r²SCAN run on Sr2MnPd3Sb4 [P-4m2, no. 115] finished: field gradient Vzz (Sr) = 1.66 ×10²¹ V/m², field gradient's asymmetry (Sr) = 0.17, quadrupole coupling size (Sr) = 12.2 MHz, highest NQR line (Sr) = 2.03 MHz, field gradient Vzz (Mn) = 0.42 ×10²¹ V/m², field gradient's asymmetry (Mn) = 0.00